Within r²SCAN, ScCuOTe in No. 129 is found to have a maximum phonon wavenumber of 589 cm^-1, a highest Γ-point LO phonon wavenumber of 566 cm^-1, a DOS-weighted average phonon frequency ω$_{av}$ of 212 cm^-1, an equivalent Debye temperature for the first phonon frequency moment of 407 K, a largest phonon band gap of 0 cm^-1 and a zero-point vibrational energy of 39.4 meV/atom.

A N-on-P substitution (N$_\text{P}$) in RuP$_3$ in No. 2 (site 2i at 0.16 0.78 0.34, in the growth that favours it most) was studied in r²SCAN with HSE06 band edges, where its defect formation energy of the 0 charge state for E$_F$ at the valence band edge equals 2.08 eV, its defect formation energy of the -1 charge state for E$_F$ at the valence band edge equals 3.49 eV and its defect formation energy of the -2 charge state for E$_F$ at the valence band edge equals 5.62 eV.

TaTl$_2$RbI$_8$ in No. 10 was studied in r²SCAN+rVV10, where its rubidium 4p occupation number per atom equals 6.0, its centroid of the occupied Rb 4p PDOS (E$_{VBM}$ = 0) equals -10.79 eV, its thallium 6s occupation number per atom equals 1.9, its centroid of the occupied Tl 6s PDOS (E$_{VBM}$ = 0) equals -4.35 eV, its thallium 6p occupation number per atom equals 1.1 and its tantalum 5d occupation number per atom equals 3.6.

Rh$_9$La$_3$GeB$_2$ in No. 164 was studied in r²SCAN, where its Im ε$_{inter}$ at ħω = 0.5 eV equals 6.9, its Im ε$_{inter}$ at ħω = 0.75 eV equals 5.2, its Im ε$_{inter}$ at ħω = 1 eV equals 12, its Im ε$_{inter}$ at ħω = 1.25 eV equals 22, its Im ε$_{inter}$ at ħω = 1.5 eV equals 34 and its Im ε$_{inter}$ at ħω = 2 eV equals 25.

An O vacancy (V$_\text{O}$) in scheelite-type RbIO$_4$ was studied in r²SCAN with HSE06 band edges (remark: further charges may be stable), where its emission FWHM at 300 K for electron capture in charge state +1 equals 0.49 eV.

Within r²SCAN+rVV10, CuPt-ordered InAs$_{0.5}$P$_{0.5}$ is found to have an rms thermal displacement of In atoms parallel to c at 298 K of 0.107 angstrom, an rms displacement of In perpendicular to c at 298 K of 0.108 angstrom, an rms thermal displacement of As atoms parallel to c at 298 K of 0.099 angstrom, an rms displacement of As perpendicular to c at 298 K of 0.103 angstrom, an rms thermal displacement of P atoms parallel to c at 298 K of 0.100 angstrom and an rms displacement of P perpendicular to c at 298 K of 0.098 angstrom.

Within r²SCAN, Zn$_4$Sr$_3$Ge$_4$ in No. 71 is found to have a reflectivity at 450 nm of 54 %, a reflectivity at 550 nm of 48 %, a reflectivity at 633 nm of 44 % and a reflectivity at 650 nm of 43 %.

Ag$_3$Zr$_2$ in No. 139 was studied in HISS, where its volume per atom equals 19.5 Å^3/atom.

SrLu2O4 in Fd-3m was studied in HSE, where its ion-clamped dielectric constant equals 3.38, its index of refraction (n) equals 1.84, its birefringence equals 0.000, its R (below E$_g$) equals 0.087 and its α$_{el}$ equals 11.7 Å³ per formula unit.

ZnGeTeO6 in P42nm was studied in HSE, where its theoretical lowest direct bandgap equals 2.65 eV and its theoretical band gap with SOC equals 2.65 eV.

Al$_3$Ni$_4$Nb$_2$Ge$_3$ in No. 139 (at 5 GPa) was studied in r²SCAN+rVV10, where its volume per atom equals 12.9 Å^3/atom.

Within r²SCAN+SOC, Zn$_4$Ni$_{15}$Sc in No. 123 is found to have a spin magnetization μ₀M of 0.34 T.